Calculated properties

We ran r2SCAN+rVV10 on a film of cubic CrN (100) on cubic BaS (100) and found that its work of separation W_sep is 0.70 J m⁻², its shortest film–substrate distance is 2.58 angstrom and its dipole-induced potential shift at the interface is 0.95 eV.
When a film of hexagonal AuSn (10-11) on cubic YNiBi (110) is calculated with r2SCAN+rVV10 (remark: this method failed a lab check: work of separation), the work of separation W_sep is 1.75 J m⁻².
When Cmc21 WP2(010) on Pm-3m HfRu(100) is calculated with r2SCAN+rVV10, the work of separation W_sep is 3.93 J m⁻², the shortest film–substrate distance is 2.53 angstrom and the Φ(WP2) − Φ(HfRu) is 0.698 eV.
When a film of orthorhombic PtGe2 (010) on orthorhombic GeSe (100) is calculated with r2SCAN+rVV10 (remark: this method failed a lab check: work of separation), the work of separation W_sep is 0.827 J m⁻².